Computed values

## MgZrSb2 (space group No. 44)
r2SCAN+rVV10 results
computed electronic band gap Eg with SOC included: 0.00 eV

## rhombohedral YOF(0001) grown on rhombohedral NaLuS2(0001)
r2SCAN+rVV10 results
work of separation W_sep: 0.518 J/m²
shortest interatomic distance across the interface: 2.46 Å
interface dipole (ID): 1.44 eV

## Au4InGaSn2 (space group No. 74)
DFT (r2SCAN) results
gold 5d occupation number per atom: 9.6
mean energy of the filled gold 5d states measured from the Fermi level: -4.87 eV
indium 5s occupation number per atom: 1.5
mean energy of the filled indium 5s states measured from the Fermi level: -5.30 eV
indium 5p occupation number per atom: 1.9
mean energy of the filled indium 5p states measured from the Fermi level: -3.82 eV

## Hf3Po2 (space group No. 139)
r2SCAN+rVV10 results
E_f: -0.5 eV/atom

## CsK2ScV2O8 (space group No. 164), (0001) surface
DFT (r2SCAN) results
remark: may be polar
surface energy per unit area: 0.8 J/m²

## HfNi6Ge4 (space group No. 187)
DFT (r2SCAN) results
elastic tensor component C11: 248 GPa
elastic tensor component C12: 150 GPa
elastic tensor component C13: 140 GPa
elastic tensor component C33: 271 GPa
elastic tensor component C44: 76.8 GPa

## Pb2MgSn2Se5 (space group R-3m)
TPSS results
remark: doubtful: it includes the strain energy of another functional's geometry
E_f: -0.7 eV/atom

## HoMn2Si2 (space group No. 139)
PBEsol+SOC results
near-Fermi-level density of states (DOS, window half-width ≈ 0.4 eV): 1.330 states/eV per atom
largest atomic spin magnetic moment: 3.495 μ_B
largest orbital moment magnitude on any atom: 3.518 μ_B